DFT results

According to r2SCAN+rVV10, tetragonal Ca4Pd3Sb8 in No. 115 has an energy above hull (E_hull) of 78 meV per atom, a cohesive energy Ec of 3.67 eV atom⁻¹, an electronic DOS g(EF) of 0.51 per eV per atom, a bare electronic specific heat coefficient γ of 17.8 mJ/(mol K²), a density of 6.29 g/cc and a formation energy with SOC of -0.702 eV atom⁻¹.